DFT results

crystal & space group & method & remark & result \\
\hline
BaHfWN$_4$ & P2$_1$/m & DFT-PBEsol & - & unit cell volume (Z = 2) 230.9 Å³ \\
BaMoSe$_4$ & I4$_1$/a & DFT-PBEsol & - & volume of the unit cell (24 atoms) 737.6 Å³ \\
NpH2 & Fm-3m & DFT (LDA) & not the ground state & volume of the unit cell (12 atoms) 131.9 Å³ \\
Sc2CoRu & Fm-3m & DFT-r2SCAN & - & volume of the conventional unit cell 255.8 Å³; number of formula units Z 4 \\
Ti$_6$O$_2$N & Pnnm & DFT-r2SCAN & - & unit cell volume (18 atoms) 218.2 Å³ \\
CsCl-type thallium bromide & Pm$\bar{3}$m & OFR2 & - & volume of the unit cell (2 atoms) 60.62 Å³ \\
Ca$_2$Au$_2$Ag$_2$SiGe$_3$ & C2 & PET-MAD-S 1.6 (machine-learned potential) & - & unit cell volume 398.7 Å³; number of atoms in the cell 20; volume per atom 19.93 Å³ \\
Y$_2$AlInO$_6$ & P2$_1$/c & r2SCAN+rVV10 & - & volume of the conventional unit cell (20 atoms) 228.9 Å³ \\